- hexagonal Ag1 Ga1 Hf4 N2 (P-6m2): r2SCAN+SOC unit cell volume 125.5 Å³, number of formula units Z 1
- monoclinic Al2 Ga1 In3 Sb6 (C2): DFT (PBEsol) conventional cell volume (Z = 2) 761.4 Å³
- orthorhombic CuTa2O6 (copper(II) tantalate) (Pbcn): r2SCAN+U cell volume 407.2 Å³, number of formula units Z 4
- Rb2TeO2F4 (C2/m): r2SCAN+D4 unit cell volume (18 atoms) 299.5 Å³
- triclinic Co2 Cu6 Pd3 Pt5 (P1): DFT (PBEsol) cell volume (Z = 1) 208.8 Å³, volume per atom 13.05 Å³
- fluorite-type PtSn2 (Fm-3m): revPBE volume of the conventional unit cell (12 atoms) 284.5 Å³
- cubic Ni1 Y1 Zn4 (F-43m): WC unit cell volume 368.8 Å³, number of atoms in the cell 24
- orthorhombic Au1 Bi1 Na1 Rb1 (Ama2): r2SCAN+D4 volume of the conventional unit cell 534.7 Å³, number of atoms in the cell 16
- tetragonal In1 Pd3 Y2 (P4/mmm): DFT-LDA volume of the unit cell (Z = 1) 114.2 Å³
- trigonal As3 B5 Ga1 P3 (P3m1): rev-vdW-DF2 volume of the unit cell 169.6 Å³, number of formula units Z 1
- tetragonal Ge2 O8 Ta1 Y1 (I-4): DFT (PBEsol) unit cell volume 252.4 Å³, number of atoms in the cell 24
- tetragonal F6 In2 Mo1 Na1 (I4/mmm): DFT (PBEsol) volume of the conventional unit cell (20 atoms) 313.7 Å³, volume per atom 15.68 Å³
- trigonal Hg2 Pb2 S1 Se3 (P3m1): r2SCAN meta-GGA cell volume (8 atoms) 265.8 Å³
- cubic La3 Lu1 N4 (Pm-3m): DFT-LDA cell volume (8 atoms) 132.8 Å³, volume per atom 16.59 Å³
- monoclinic Cu5 Fe3 (P2/m): r2SCAN meta-GGA conventional cell volume (8 atoms) 95.58 Å³, volume per atom 11.95 Å³
- orthorhombic AgF2 (silver difluoride) (Cmce): DFT-LDA cell volume V 155.7 Å³, number of formula units Z 4